According to r²SCAN, ordered In0.5Al0.5Sb [R3m, No. 160] has a cell volume V (hexagonal axes, 24 atoms) of 773.9 Å³.

At the PBEsol level, Sn8CuAu [C222, No. 21] shows a unit cell volume of 482.1 Å³, a number of formula units Z of 2 and a volume per atom of 24.10 Å³.

According to WC, Ga3Ni2Sr [P6/mmm, No. 191] has a cell volume V of 100.1 Å³ and a number of atoms in the cell of 6.

At the PBE+D3 level, InGa2AsSb2 [P3m1] shows a cell volume V (6 atoms) of 177.7 Å³ and a volume per atom of 29.62 Å³.

According to r2SCAN+SOC, PdPt6Ti [P4/mmm, No. 123] has a unit cell volume (8 atoms) of 120.6 Å³ and a volume per atom of 15.07 Å³.

At the PBEsol level, TiWSi2 [P4mm, No. 99] shows a volume of the unit cell (Z = 1) of 56.56 Å³.

According to HSE06, ZnO [R3m] has a unit cell volume (hexagonal axes) of 214.9 Å³, a number of formula units Z of 9 and a volume per atom of 11.94 Å³.

At the r²SCAN level, In4GaP4Bi [R3m, No. 160] shows a unit-cell volume (hexagonal axes) of 805.1 Å³ and a number of formula units Z of 3.

According to PBEsol, PbSnIr2 [P-6m2, No. 187] has a volume of the conventional unit cell of 79.85 Å³ and a number of atoms in the cell of 4.

At the HSE03 level, Nd2AuZnSi2 [P-6m2] (remark: doubtful: the cell isn't fully relaxed) shows a unit cell volume of 138.5 Å³ and a number of formula units Z of 1.

According to vdW-DF3-opt2, NbW3Pt2Al6 [R3m] has a unit-cell volume (hexagonal axes, Z = 3) of 536.5 Å³.

At the r²SCAN level, PbSi3 [P-4m2] shows a cell volume of 97.40 Å³, a number of atoms in the cell of 4 and a volume per atom of 24.35 Å³.

At the r²SCAN level, CdIr3Na2Ge4 [C222, No. 21] shows a conventional cell volume of 370.2 Å³ and a number of formula units Z of 2.

At the r2SCAN+rVV10 level, CuBa2LiAs2 [P-6m2, No. 187] shows a cell volume V of 307.1 Å³ and a number of formula units Z of 2.

According to PBEsol, Ca4GeTeSe4 [I4/m, No. 87] has a cell volume V (20 atoms) of 515.4 Å³.

At the r²SCAN level, orthorhombic perovskite calcium iridate shows a cell volume (20 atoms) of 228.4 Å³.